DFT results

Within r²SCAN shifted to the HSE06 gap, TmYO2(CN2) (P3m1) is found to have a refractive index at 589 nm (E ⊥ c) of 1.85 and a refractive index at 589 nm for light polarized along c of 2.21.